{"compound": "NbTaAl2O8", "space_group": "Imm2, orthorhombic", "method": "r2SCAN", "mean electron effective mass [m_e]": 1.66}